1. rhombohedral Cd2In2O5(11-20) slab (R3m, #160), film thickness 3.5 Å: HSE06 E_surf 0.70 J/m^2
2. rhombohedral La2IrCu3(01-12) slab (R-3m, #166): r²SCAN E_surf 1.01 J/m^2
3. orthorhombic ScNi3(011) slab (Pmc2_1, #26): r²SCAN E_surf 2.06 J/m^2
4. tetragonal YZrRu2(113) slab (P4/mmm, #123): r²SCAN+rVV10 E_surf 2.42 J/m^2
5. CuAl2Si2As5 (C2), (061) surface: r²SCAN (remark: may be polar) E_surf 0.88 J/m^2
6. Y2RuF2 (I4/mmm), (100) surface, 12.2 Å film: vdW-DF2 (remark: doubtful: it includes the strain energy of another functional's geometry) E_surf 1.14 J/m^2
7. tetragonal Sr2Pd4P3(116) slab (I-4m2, #119): r²SCAN E_surf 1.03 J/m^2
8. hexagonal Ni3Pt(20-21) slab (P6_3/mmc, #194): r²SCAN E_surf 2.03 J/m^2
9. tetragonal LaRhC2(100) slab (P4_1, #76), terminated by Rh2C3 over La2C: r²SCAN E_surf 1.63 J/m^2
10. tetragonal Pt8Sb(301) slab (I4/mmm, #139): r²SCAN E_surf 1.42 J/m^2
11. cubic Nd3Ni3Bi4(211) slab (I-43d, #220), non-spin-polarized: r²SCAN E_surf 0.92 J/m^2
12. orthorhombic RuSiSe(011) slab (Pmn2_1, #31): r²SCAN (remark: may be polar) E_surf 1.28 J/m^2
13. tetragonal CsAu2Cd2(103) slab (I4/mmm, #139): r²SCAN+rVV10 E_surf 0.53 J/m^2
14. monoclinic La2N2S(31-1) slab (C2/c, #15): r²SCAN E_surf 0.67 J/m^2
15. 4H hexagonal Ag(10-10) slab: r²SCAN E_surf 0.96 J/m^2; vs lab value: Ag (Fm-3m): mean surface energy 1.14 J/m² (crystal-vapour)
16. tetragonal PbTe3(100) slab (P4/nmm, #129), terminated by PbTe3 over PbTe3: r²SCAN+rVV10 E_surf 0.38 J/m^2
17. monoclinic Mg13Mn(110) slab (C2/m, #12), film thickness 14.2 Å: rMS-RPBEl (remark: not the ground state; doubtful: it includes the strain energy of another functional's geometry) E_surf 0.66 J/m^2
18. K2Pd2CoS4 (Fmmm), (110) surface, 5.3 Å film: r²SCAN E_surf 0.70 J/m^2
19. rhombohedral Sc8HfN6(0001) slab (R-3, #148): r²SCAN E_surf 1.59 J/m^2
20. tetragonal MgCd2BeS4(103) slab (I-4, #82): r²SCAN+rVV10 E_surf 0.81 J/m^2
21. orthorhombic Au2(SeO3)2(SeO4) (Cmc2_1, #36), (010) surface plane, terminated by Au2Se2O4 over Se: r²SCAN+rVV10 E_surf 0.78 J/m^2
22. tetragonal La5PSe4(001) slab (I4/mmm, #139), film thickness 15.0 Å: r²SCAN+rVV10 E_surf 0.77 J/m^2
23. orthorhombic Sm3GaS6(110) slab (Pnnm, #58): r²SCAN (remark: may be polar) E_surf 0.77 J/m^2
24. monoclinic Hf3Zr2Ni2(11-2) slab (C2/m, #12), non-spin-polarized: r²SCAN E_surf 1.90 J/m^2